DFT results

compound, space group, system, functional, remark, result, expt.
Ta6Fe7, R-3m, -, DFT-PBE, -, mean atomic volume 14.1 Å³/atom, -
B2 RuGa, Pm-3m, +2% biaxial strain in the (110) plane, DFT-PBEsol, -, density ρ 10.37 g/cm3; average nearest-neighbor distance 2.579 angstrom; distance from gallium to the closest atom in its first coordination shell 2.579 angstrom; longest Ga–neighbour distance in the first coordination sphere 2.641 angstrom; out-of-plane strain ε⊥ for the (110) orientation -1.580 %, -
ThGeF8, Cm, -, "PET-MAD, Reuss's bound at 300 K, on a structure that the potential relaxed and DFT didn't", -, "KR (300 K, MLIP) 36.3 GPa", -
Cs2CoMnF6, Fm-3m, -, r2SCAN+rVV10, -, formation energy ΔEcp relative to the most competing phases 6 meV per atom, -
K2PdC2, P-3m1, "+1.5% uniaxial strain along [0001], other dimensions held", DFT-PBEsol, -, CBM effective mass 0.39 mₑ, -
Sr2GeTe, Cmcm, -, DFT-r2SCAN, -, electron-phonon resistivity at 300 K 75.0 μΩ-cm, -
InGaN2, R3m, -, PBE+D3, -, mean atomic volume 13.8 Å³/atom, -
Ti4Co2AgIn4, P2/m, -, DFT-r2SCAN, -, mean atomic volume 17.6 Å³/atom, -
Ga4TeSe2S, P3m1, -3% biaxial strain in the (0001) plane, DFT-HSE06, -, calculated bandgap energy 0.99 eV, -
TaReB3, Cmcm, -, DFT-PBE, -, density ρ 13.75 g/cm3; formation energy ΔEcp relative to the most competing phases 112 meV per atom; cohesion energy 7.42 eV/atom; total density of states (TDOS) at EF 0.27 per eV per atom, -
Cr2SeS2, C2/m, -, r2SCAN+rVV10, -, density ρ 4.48 g/cm3; formation energy ΔEcp relative to the most competing phases 42 meV per atom; cohesion energy 4.21 eV/atom, -
Ba2EuBiO6, Fm-3m, -, DFT-PBEsol, -, f → unoccupied band transition energy within Hubbard-I 6.3 eV, -
Li2CaSn, Fm-3m, -, r2SCAN+rVV10, -, "hyperbolic bandwidth 0.00 eV; CIE 1976 a,b chroma 3; L* colour parameter 72; a* -1; b* component in CIE L*a*b* color space -2; α_sol (flat surface) 59 %", -
Zr5Ga3, P63/mcm, -, DFT-r2SCAN, -, density ρ 6.76 g/cm3; cohesion energy 5.20 eV/atom; total density of states (TDOS) at EF 0.63 per eV per atom, -
CoTe2, Pnnm, "(010) surface, 9.3 Å film", DFT-PBEsol, -, density of electronic states g(E) within roughly 0.2 eV on either side of the Fermi level 0.660 states/eV per atom, -
Zn4SeS3, P-43m, -, DFT-HSE06, doubtful: it includes the strain energy of another functional's geometry, mixing energy relative to ZnSe and ZnS in the F-43m structure 7.151 meV per atom, -
Rb4Cu4Br11, P4/mmm, -, r2SCAN+rVV10, -, G-modulus 14 GPa; Young modulus 37 GPa, -
MnF3, P6/m, transition: Curie, r2SCAN+U fit to orders, -, mean-field Curie temperature from energy mapping 264 K; θCW (fit to energies of magnetic configurations) 264 K; spin-wave bandwidth from exchange constants fitted to magnetic orderings 58 meV; Dsw (energy-mapping method) 67 meV Å², "MnF3 (C2/c): Curie-Weiss temperature = 8 K (Curie-Weiss fit 90 to 290 K, magnetic susceptibility)"
defect chalcopyrite HgGa2Te4, -, -, HSEsol, -, calculated minimum direct band gap 1.50 eV; calculated band gap including spin-orbit coupling 1.19 eV; density ρ 6.45 g/cm3; formation energy ΔEcp relative to the most competing phases -21 meV per atom, "density = 6.42 g/cm³ (direct experimental density, not x-ray)"
antifluorite Li2Se, -, under biaxial strain of -1% in the (111) plane, PBE0, -, calculated bandgap energy 4.85 eV, -
HoAu3, I4/mmm, spin polarisation off, DFT-r2SCAN, -, density ρ 16.05 g/cm3; total density of states (TDOS) at EF 0.401 per eV per atom, -
NaPbSeBr, P4/nmm, -, DFT-HSE06, -, calculated minimum direct band gap 1.56 eV, -
tetragonal BiOBr, P4/nmm, -, an optimally tuned hybrid (PBE-based), -, tuned short-range exact-exchange mixing parameter 34.8 %; spread of the Wannier function used for tuning 2.38 Å², -
Li2MgH4, Imma, -, DFT-r2SCAN, -, net magnetization 0.00 μB per atom, -